Computed values

1T-platinum(IV) sulfide by PBE0 (remark: it relaxed far from the starting structure) → unit-cell volume (Z = 1) 69.93 Å³
lead metastannate (I4/mcm) by optB88-vdW → unit-cell volume 286.0 Å³, number of atoms in the cell 20
LiZnVO4 (Cmcm) by r2SCAN → unit-cell volume (Z = 4) 299.9 Å³
Sc2AlIn3N6 (P1) by CHGNet 0.3.0 (machine-learned potential) → unit-cell volume 175.7 Å³, number of formula units Z 1
BRb3S3 (P21/c) by r2SCAN → unit-cell volume (28 atoms) 845.9 Å³
Ca2Pd2In (C2/c) by r2SCAN → unit-cell volume (20 atoms) 458.6 Å³
BaCuLaTe3 (Pnma) by r2SCAN → unit-cell volume (24 atoms) 816.0 Å³
CoFeNi2 (P4/mmm) by r2SCAN → unit-cell volume (4 atoms) 43.36 Å³
BaLaMn2O6 (R-3) by r2SCAN → unit-cell volume (hexagonal axes, Z = 6) 752.4 Å³
Fe7Si (Pm-3) by r2SCAN → unit-cell volume (8 atoms) 94.40 Å³
O3SZn4 (P-43m) by LDA → unit-cell volume 104.3 Å³, number of atoms in the cell 8
Ag4CaAs2 (R-3m) by LDA → unit-cell volume (hexagonal axes, Z = 3) 389.7 Å³
Ga3N6Sc2Y (P3m1) by PET-OMAD-S (machine-learned potential) → unit-cell volume (12 atoms) 129.4 Å³, volume per atom 10.78 Å³
L12 ScPt3 (Pm-3m) by r2SCAN → unit-cell volume 62.95 Å³, number of formula units Z 1
BaCuGe3 (I4mm) by HSE12 → unit-cell volume (Z = 2) 212.0 Å³, volume per atom 21.20 Å³
CdCuMgO3 (P3m1) by PBEsol → unit-cell volume 155.8 Å³, number of atoms in the cell 12, volume per atom 12.99 Å³
lithium tetrafluoroantimonate (P21) by PBEsol → unit-cell volume 179.3 Å³, number of formula units Z 2
FeLu4Mg3 (P4/mmm) by PBEsol → unit-cell volume 182.7 Å³, number of formula units Z 1, volume per atom 22.84 Å³
CuTiV2 (F-43m) by PBEsol → unit-cell volume 212.3 Å³, number of atoms in the cell 16
TiRhCoGa (F-43m) by HSE06 (remark: not the ground state) → unit-cell volume (16 atoms) 216.1 Å³
Ca3S4Sb2Te2 (R-3m) by r2SCAN+rVV10 → unit-cell volume (hexagonal axes, Z = 3) 866.4 Å³, volume per atom 26.25 Å³
Au2BaS2Se2Si (P21212) by PBEsol → unit-cell volume (Z = 2) 398.4 Å³
ordered Hf1.5Zr0.5Ga (Fmm2) by r2SCAN → unit-cell volume (24 atoms) 472.6 Å³
Ag5Al3 (C2/m) by r2SCAN → unit-cell volume (Z = 2) 263.5 Å³